First-principles data

* YPdAsO in P4/nmm: DFT (r2SCAN) energy above hull 77 meV/atom, cohesive energy 5.48 eV/atom, states at Fermi level 0.37 per eV per atom, unenhanced Sommerfeld coefficient 3.52 mJ/(mol K²), density 7.08 g/cm³
* Sr3In3Al in C2/m: DFT (r2SCAN) energy above hull 15 meV/atom, cohesive energy 2.82 eV/atom, states at Fermi level 0.63 per eV per atom, unenhanced Sommerfeld coefficient 10.50 mJ/(mol K²), density 4.64 g/cm³
* Co2NiCu6 in P-3m1, double counting: fixed, bands: pbesol, kelvin: 600: PBEsol+DMFT at 600 K with a fixed double counting magnetic ions' share of the states at the poorer edge of the gap by DMFT, taken as 0 if there is no gap or a wide band sets it 0.00 %, electronic heat capacity coefficient by DMFT 81 mJ/(mol K²)
* Cs2Cu3PaCl12 in R-3m: r2SCAN+U+rVV10 energy above hull 78 meV/atom, states at Fermi level 0.09 per eV per atom, unenhanced Sommerfeld coefficient 4.0 mJ/(mol K²), density 3.32 g/cm³, formation energy with spin-orbit coupling -1.520 eV/atom
* CrMn5 in Cmmm: DFT (r2SCAN) energy above hull 6 meV/atom, cohesive energy 3.27 eV/atom, states at Fermi level 0.54 per eV per atom, unenhanced Sommerfeld coefficient 7.68 mJ/(mol K²), density 6.14 g/cm³
* LaMgSiH in P4/nmm: DFT (r2SCAN) energy above hull 0.0 meV/atom, cohesive energy 3.81 eV/atom, states at Fermi level 0.03 per eV per atom, unenhanced Sommerfeld coefficient 0.28 mJ/(mol K²), density 4.26 g/cm³
* NiGeF6 in R-3: r2SCAN, quasi-harmonic to first order, at constant pressure, with the electrons' part, if any heat capacity at constant pressure at 300 K by r2SCAN 161.6 J/(mol K)
* Pt5IrSe12 in C2/m: r2SCAN+rVV10 energy above hull 14 meV/atom, cohesive energy 4.35 eV/atom, states at Fermi level 0.22 per eV per atom, unenhanced Sommerfeld coefficient 9.2 mJ/(mol K²), density 9.17 g/cm³, formation energy with spin-orbit coupling -0.418 eV/atom